Simulation summary

According to r2SCAN with HSE06 band edges, the copper vacancy in CuBSeS in Cc, No. 9 has a (0/1−) acceptor level above the valence band of 0.07 eV and a (0/1−) acceptor level below the conduction band of 2.31 eV.